{"formula": "tetragonal Ni2AuAl", "sg": "P4/mmm, tetragonal", "xc": "r2SCAN", "distance to the convex hull [meV per atom]": 30, "crystal binding energy relative to isolated atoms [eV per atom]": 4.44, "electronic density of states at the Fermi level N(E_F) [per eV per atom]": 0.27, "γ_band [mJ/(mol K²)]": 2.56, "ρ [g/cm3]": 11.13, "formation energy with SOC [eV per atom]": -0.379}
{"formula": "monoclinic AgZnSn", "sg": "C2/m, monoclinic", "xc": "r2SCAN", "distance to the convex hull [meV per atom]": 127, "crystal binding energy relative to isolated atoms [eV per atom]": 2.44, "electronic density of states at the Fermi level N(E_F) [per eV per atom]": 0.29, "γ_band [mJ/(mol K²)]": 2.01, "ρ [g/cm3]": 8.04, "formation energy with SOC [eV per atom]": 0.096}
{"formula": "tetragonal CrMnRh4Ga2", "sg": "P4/mmm, tetragonal", "xc": "r2SCAN", "distance to the convex hull [meV per atom]": 0.0, "crystal binding energy relative to isolated atoms [eV per atom]": 4.87, "electronic density of states at the Fermi level N(E_F) [per eV per atom]": 0.38, "γ_band [mJ/(mol K²)]": 7.20, "ρ [g/cm3]": 10.02}
{"formula": "tetragonal Ti3PtZn2", "sg": "P4mm, tetragonal", "xc": "r2SCAN", "distance to the convex hull [meV per atom]": 84, "crystal binding energy relative to isolated atoms [eV per atom]": 4.25, "electronic density of states at the Fermi level N(E_F) [per eV per atom]": 0.54, "γ_band [mJ/(mol K²)]": 7.68, "ρ [g/cm3]": 8.35, "formation energy with SOC [eV per atom]": -0.461}
{"formula": "HfTiMo2N4", "sg": "C2/m", "xc": "PBEsol+DMFT", "electronic specific-heat coefficient γ [mJ/(mol K²)]": 9.488}
{"formula": "LaY2Pd2", "sg": "P4/mbm", "xc": "r2SCAN", "distance to the convex hull [meV per atom]": 82, "crystal binding energy relative to isolated atoms [eV per atom]": 4.73, "electronic density of states at the Fermi level N(E_F) [per eV per atom]": 1.14, "γ_band [mJ/(mol K²)]": 13.45, "ρ [g/cm3]": 7.04}
{"formula": "SrPtSn", "sg": "Pnma", "xc": "r2SCAN+rVV10, harmonic, at constant volume", "harmonic heat capacity at 298 K by r2SCAN [J/(mol K)]": 72.9}
{"formula": "tetragonal Y4SiSb2", "sg": "I-42d, tetragonal", "xc": "r2SCAN+rVV10", "distance to the convex hull [meV per atom]": 44, "crystal binding energy relative to isolated atoms [eV per atom]": 5.05, "electronic density of states at the Fermi level N(E_F) [per eV per atom]": 0.54, "γ_band [mJ/(mol K²)]": 8.96, "ρ [g/cm3]": 5.61, "formation energy with SOC [eV per atom]": -1.086}
{"formula": "amorphous Al61Si26Ta13 oxide", "xc": "r2SCAN+rVV10", "remark": "a learned potential made the glass", "vibrational entropy at room temperature [k_B per atom]": 1.72, "zero-point energy (ZPE) [meV per atom]": 92.0}
{"formula": "trigonal LiMgCr6GaC3", "sg": "P312, trigonal", "case": "double counting: fixed, bands: pbesol, kelvin: 600", "xc": "PBEsol+DMFT at 600 K with a fixed double counting", "magnetic-ion share of the DMFT DOS at the gap edge where that share is smaller (0 if gapless or if a wide band sets the gap) [%]": 0.00, "electronic heat capacity coefficient by DMFT [mJ/(mol K²)]": 110}
{"formula": "hexagonal Y3Rh9Sn3Ge2", "sg": "P-62m, hexagonal", "xc": "r2SCAN", "distance to the convex hull [meV per atom]": 0.0, "crystal binding energy relative to isolated atoms [eV per atom]": 5.48, "electronic density of states at the Fermi level N(E_F) [per eV per atom]": 0.19, "γ_band [mJ/(mol K²)]": 7.7, "ρ [g/cm3]": 9.62, "formation energy with SOC [eV per atom]": -0.835}
{"formula": "HoCo3B2", "sg": "P6/mmm", "xc": "PBEsol+DMFT", "electronic specific-heat coefficient γ [mJ/(mol K²)]": 8.568}